Computed values

MnVF₄ in P2 by r2SCAN+U => largest local moment 4.30 μB, magnetisation μ0M 0.10 T, energy gain of the FM state over the most stable alternative spin configuration -34.9 meV per magnetic atom
(001)-oriented CsTiPt₅Pb₂ surface in P4/mmm by r2SCAN+rVV10 => electron work function 1.59 eV
MgInGaS4 in R3m by hybrid DFT (HSE06) => calculated Eg 2.04 eV
HgZnTe₂ in R3m, -1% biaxial strain in the (11-20) plane by PET-OMat-S+D3(BJ) (machine-learned potential) => strain-induced change in total energy 1.451 meV atom⁻¹, average in-plane stress (tensile positive) -0.741 GPa